Computed values

Sn2Ir3Gd (#183) by DFT-r2SCAN => calculated bandgap energy 0.0 eV
Ag2SrF8 (#97) by G0W0 with spin-orbit coupling => calculated bandgap energy 5.5 eV
Nb4C3N (#65) by r2SCAN+SOC => calculated bandgap energy 0.0 eV
Ge5SiC4 (#44), at 6 GPa by DFT-PBEsol => calculated bandgap energy 0.0 eV
Sn2Si3Ge3 (Pm), +2% uniaxial strain along [001], other dimensions held by ωB97X => calculated bandgap energy 4.8 eV
copper magnesium tin sulfide (#6) by r2SCAN+rVV10 => calculated bandgap energy 0.0 eV; vs experiment: Cu2MgSnS4 (I-42m): band gap = 1.6 eV
PuZr2N4 (Cmcm) by DFT-HSE06 => calculated bandgap energy 0.0 eV
La4Te3SeS2 (#6) by HSE06+D3(BJ) => calculated bandgap energy 1.5 eV